Computed values

Within LAK, VAlF5 (vanadium aluminum fluoride) [Immm] is found to have a total magnetic moment of 3.00 μB per formula unit. the Ca-Pb compound CaPb3 [Pm-3m] was studied in r²SCAN, where its total magnetic moment equals 0.00 μB per formula unit. CsHgAlTe3 (cesium mercury aluminum telluride) [P2_1/c] was studied in r²SCAN, where its total magnetic moment equals 0.00 μB per formula unit. Within PBEsol, Y4NiCu3Si4 [P-6m2] is found to have a total magnetic moment of 0.00 μB per formula unit. Within r²SCAN, AlLiSi2As4 [Pmn2_1] is found to have a total magnetic moment of 0.00 μB per formula unit. Within r2SCAN+rVV10, Ca2PO3N [Pnma] is found to have a total magnetic moment of 0.00 μB per formula unit. the Lu-Ir compound LuIr7 [Fm-3m] was studied in PBE, where its total magnetic moment equals 0.00 μB per formula unit. CoInF7 (cobalt indium fluoride) [P1] was studied in r2SCAN+U+rVV10, where its total magnetic moment equals 0.00 μB per formula unit. CaHg2I2 (calcium mercury iodide) [P-3m1] was studied in r2SCAN+rVV10, where its total magnetic moment equals 0.00 μB per formula unit. Within r²SCAN, BaY2H6 (barium yttrium hydride) [I4/mmm] is found to have a total magnetic moment of 0.34 μB per formula unit. Within r²SCAN, Ba2HfTiO6 (barium hafnium titanium oxide) [Fm-3m] is found to have a total magnetic moment of 0.00 μB per formula unit. Within PBE, NaIO2F2 [Cmcm] is found to have a total magnetic moment of 0.00 μB per formula unit. Within PBEsol, TiNbRu2As2 (titanium niobium ruthenium arsenide) [P-4m2] is found to have a total magnetic moment of 0.00 μB per formula unit. L12 Pt3Fe [Pm-3m] was studied in LDA (remark: not the ground state), where its total magnetic moment equals 4.06 μB per formula unit. Within r²SCAN, Sc3NaB4Sb2 [P-3m1] is found to have a total magnetic moment of 0.00 μB per formula unit. the Ti-Al-Nb-Co compound TiAl2NbCo8 [R3m] was studied in LDA (remark: another spin order may be lower), where its total magnetic moment equals 3.80 μB per formula unit.